Task: estimate the r²SCAN+D3(BJ)+SOC result for PtRbF₆ (R3̄m) (remark: doubtful: the cell's symmetry or starting geometry may have kept it from a lower structure).
Answer: cell volume (hexagonal axes) 382.6 Å³ and number of formula units Z 3

Task: estimate the r²SCAN+rVV10 result for GeSbTe₃ (P2₁/m).
Answer: cell volume 303.5 Å³ and number of atoms in the cell 10

Task: estimate the r²SCAN result for Ga₂InF₉ (P321).
Answer: cell volume 151.8 Å³, number of formula units Z 1 and volume per atom 12.65 Å³

Q: What does r²SCAN+U give for Ni₄CuO₅ (I4/m)?
A: The cell volume is 184.4 Å³, the number of formula units Z is 2 and the volume per atom is 9.220 Å³.

Task: estimate the SevenNet-l3i5 (machine-learned potential) result for MgSn3PbSe5 (Cm).
Answer: cell volume 542.3 Å³, number of formula units Z 2 and volume per atom 27.11 Å³

Task: estimate the PET-MAD-S 1.6 (machine-learned potential) result for GaIn₅AsPSb₄ (Cm).
Answer: cell volume 746.3 Å³, number of atoms in the cell 24 and volume per atom 31.10 Å³

Task: estimate the GGA-PBEsol result for HgPd₂Ti (Fm3̄m).
Answer: cell volume (16 atoms) 256.4 Å³

Task: estimate the GGA-PBEsol result for Co₂LaB₂ (I4/mmm).
Answer: cell volume 128.2 Å³ and number of atoms in the cell 10

Task: estimate the GGA-PBEsol result for ZnAg₂SiSe₂Te₂ (C2).
Answer: cell volume (16 atoms) 417.3 Å³

Q: What does rVV10 give for C₅H₈Te₃ (C2/c)?
A: The cell volume is 960.4 Å³ and the number of formula units Z is 4.

Task: estimate the optB88-vdW result for B19 TiPd (Pmma).
Answer: cell volume (Z = 2) 62.40 Å³

Task: estimate the SevenNet-0 (machine-learned potential) result for PbMg₂ (Fm3̄m).
Answer: cell volume 332.0 Å³ and number of formula units Z 4